Calculated properties

Crystal; Symmetry; Theory; Result
triclinic C20H18Br2O4; #2; r²SCAN+rVV10; "effective electron mass at 3° to the [1−11] direction 0.63 m_e; electron effective mass at 16° from the b axis 2.8 m_e; mn* at 21° to the bc-plane normal 3.6 m_e"
monoclinic SrCu2F8; #12; r²SCAN+rVV10; "effective mass of electrons normal to the (100) plane 2.1 m_e; electron effective mass along the b axis 2.2 m_e; effective electron mass in the c direction 8.4 m_e"
orthorhombic MnTaO5; #62; r²SCAN+U; "electron effective mass along a 0.92 m_e; effective electron mass in the c direction 11 m_e; electron effective mass along the b axis 12 m_e"
K3Mg2Br7; Cmmm; r²SCAN+rVV10; "electron effective mass along a 0.33 m_e; effective electron mass in the c direction 0.33 m_e; electron effective mass along the b axis 0.67 m_e"